Q: What does r2SCAN+rVV10 give for SiBr4 [P21/c]?
A: The EFG tensor eigenvalue V_zz for Si is -0.06 ×10²¹ V/m² and the quadrupole asymmetry parameter for silicon is 0.71.

Q: What does LAK give for LuO8ScTa2 [P2, no. 3] (biaxially strained by -0.75% in the (100) plane) (remark: doubtful)?
A: The electron effective mass is 1.84 m_0.

Task: estimate the DFT-PBEsol result for Zn on the In site in HfIn4Mg3 [C2/m, no. 12] (site fraction 1/16).
Answer: DOS near E_F (about ±0.4 eV) 0.459 states/eV per atom

Q: What does DFT-r2SCAN give for CaNi2Si(10-10) surface [P63/mmc, no. 194] (terminated by half a plane of CaNi2, with CaNi2 beneath)?
A: The workfunction is 3.5 eV.

Q: What does DFT-r2SCAN give for Ge4Ni15Sc [P4/mmm, no. 123]?
A: The net magnetization is 0.1 Bohr magnetons per atom.

Task: estimate the DFT-r2SCAN result for Al2CeMn [Cmcm, no. 63].
Answer: ε_2 at 0.5 eV excluding the intraband (Drude) term 32, ε_2 at 0.75 eV excluding the intraband (Drude) term 33, ε_2 at 1 eV excluding the intraband (Drude) term 35, ε_2 at 1.25 eV excluding the intraband (Drude) term 32, ε_2 at 1.5 eV excluding the intraband (Drude) term 30 and ε_2 at 2 eV excluding the intraband (Drude) term 21

Task: estimate the DFT-r2SCAN result for C15 GdIr2(111) surface (Ir-terminated, with Gd beneath and, on the other side, Gd-terminated, with 3 Ir beneath).
Answer: averaged surface energy E_surf 2.10 J/m² and directionally averaged mean tensile surface stress f 3.4 N/m

Q: What does DFT-r2SCAN give for Ti4PtN2 [Cmcm]?
A: The CIE L* is 77, the color coordinate a* is 3, the colour coordinate b* is 2 and the CIE 1976 a,b chroma is 4.

Task: estimate the r2SCAN+rVV10 with HSE06 band edges result for a Cd (0001) contact to 1L PtS2 (remark: this method failed a lab check: a barrier's change between two contacts, against spectra).
Answer: Schottky barrier to the conduction band 0.605 eV and Schottky barrier to the valence band 2.05 eV

Q: What does DFT-r2SCAN give for Au4GaSn [C2/m, no. 12]?
A: The N_5d(E_F) of Au in states/(eV·Au atom) is 0.081, the N_4s(E_F) of Ga in states/(eV·Ga atom) is 0.12, the N_4p(E_F) of Ga in states/(eV·Ga atom) is 0.33, the N_5s(E_F) of Sn in states/(eV·Sn atom) is 0.085 and the N_5p(E_F) of Sn in states/(eV·Sn atom) is 0.40.

Task: estimate the DFT-r2SCAN result for GaSbY4 [C2/c, no. 15].
Answer: net magnetization 0.4 Bohr magnetons per atom

Task: estimate the r2SCAN+U result for La2Fe2O7 [Fd-3m].
Answer: saturation magnetization 0.67 T and spin polarization at E_F 100 %

Q: What does DFT-r2SCAN give for a (011) slab of gallium orthovanadate (GaVO4) [Cmcm, no. 63]?
A: The specific surface energy is 0.6 J/m².

Task: estimate the PET-OMAD-S (machine-learned potential) result for AsCsSr [P4/nmm, no. 129].
Answer: lowest Γ-point phonon frequency excluding acoustic modes (imaginary reported as negative) 29.21 cm-1

Q: What does rMS-RPBEl give for AgLiPb2S3 [Cm, no. 8]?
A: The calculated band-gap energy is 0.6 eV.

Q: What does DFT-PBEsol give for AlAuZn [P4/nmm, no. 129] (3/3 SL)?
A: The ΔH_f is -0.3 eV atom⁻¹.

Task: estimate the r2SCAN+rVV10 with HSE06 band edges result for O on the Cl site in C8H20Cl4N2Pb [P21/c, no. 14] (Wyckoff position 4e at (0.23, 0.07, 0.15), chemical potentials fixed by the host's decomposition products) (remark: further charges may be stable; By its imaginary polar vibration the perfect crystal would distort at 0 K, and these numbers are for the undistorted form).
Answer: ΔE_f(q = +1) with the Fermi energy at the VBM 2.56 eV, ΔE_f(q = 0) with the Fermi energy at the VBM 1.94 eV and ΔE_f(q = -1) with the Fermi energy at the VBM 2.94 eV

Q: What does DFT-PBEsol give for C3HfSi2(100) surface [Imm2, no. 44] (9.6-Å-thick slab)?
A: The surface EA is 3.5 eV.

Q: What does DFT-r2SCAN give for Ir2MoTi3 [P4/mmm, no. 123]?
A: The ε_2 at 3 eV excluding the intraband (Drude) term is 19 and the ε_2 at 5 eV excluding the intraband (Drude) term is 15.

As measured, La2O3 (P-3m1) has an electronic permittivity of 4 (refractive index squared) and a refractive index of 1.89 (at 2000 nm).
Task: estimate the GAM result for lanthanum sesquioxide (La2O3) [Pbcn, no. 60].
Answer: mean clamped-ion dielectric constant 4.667 and direction-averaged n(0) 2.160

Q: What does r2SCAN+U give for SrFe2O4 [P21/m] (at 600 K)?
A: The lattice thermal conductivity along the a axis within a single 100 nm grain is 3.5 W/(m K), the b-axis lattice thermal conductivity of a single 100 nm grain is 3.2 W/(m K) and the grain-interior phonon thermal conductivity parallel to c at 100 nm grain size is 2.0 W/(m K).

Q: What does DFT-HSE06 give for V2Pd3Pt3 [Pmmm]?
A: The ΔH_f is -0.5 eV atom⁻¹.

Q: What does r2SCAN+rVV10 give for S3Sr4Te [R-3m, no. 166]?
A: The m_h* (ab plane) is 0.80 m_0 and the hole eff. mass (c direction) is 43 m_0.

Q: What does DFT-r2SCAN give for BaO6TeV [P-31c, no. 163]?
A: The electron effective mass is 27.00 m_0.

Q: What does HISS give for Si on the Al site (next to 4 Al, 2 Nb and 6 Ti) in Al6NbTi5 [Immm, no. 71] (site fraction 1/18)?
A: The DOS near E_F (about ±0.4 eV) is 0.436 states/eV per atom.

Task: estimate the DFT-r2SCAN result for La5PdZn4 [P4/mmm, no. 123].
Answer: plasma frequency 3.66 eV, root-mean-square Fermi velocity 3.98 ×10⁵ m/s, ρ_0 × λ 16.5 ×10⁻¹⁶ Ω m², minimum unscreened plasma frequency 3.02 eV, maximum Drude plasma frequency 3.94 eV and best-axis ρλ 14.3 ×10⁻¹⁶ Ω m²

Task: estimate the DFT-HSE06 result for CFMgO3Rb [P-62m, no. 189].
Answer: calculated minimum vertical gap between the valence and conduction bands 6.80 eV and calculated band gap with SOC 6.78 eV

Task: estimate the r2SCAN+rVV10 result for Sr4SbAsN [Cmcm].
Answer: number of 4p electrons per arsenic atom in filled states 4.8, occupied As 4p band centre relative to E_F -0.72 eV, number of 2p electrons per nitrogen atom in filled states 4.6 and occupied N 2p band centre relative to E_F -1.22 eV

Q: What does DFT-r2SCAN give for Cs2CuO4Pd [Amm2, no. 38]?
A: The net magnetization is 0.0 Bohr magnetons per atom.

Q: What does HISS give for BGe2Mo6 [P-31m, no. 162] (remark: doubtful: the cell and its end members may not have kept one structure)?
A: The mixing enthalpy with respect to P-31m Mo2Ge and P-31m Mo2B is 18.59 meV per atom.

Q: What does DFT-r2SCAN give for Y2Zr2O7 on a 4H-SiC substrate (remark: a learned potential made the glass)?
A: The ρ (insulator) is 5.109 g cm⁻³ and the insulator ε_∞ is 4.062.

Task: estimate the DFT-HSE06 result for AcCeK2O4 [P2/m, no. 10].
Answer: largest sphere-integrated Ce moment magnitude 0.94 Bohr magnetons